Computed values

| compound | space group | functional | result |
|---|---|---|---|
| ZnGeSe3 | R-3 | HSE06+D3(BJ) | unit cell volume (hexagonal axes) 637.2 Å³; number of atoms in the cell 30 |
| CdAs2 | I4122 | r2SCAN+rVV10 | unit cell volume 298.8 Å³; number of atoms in the cell 12 |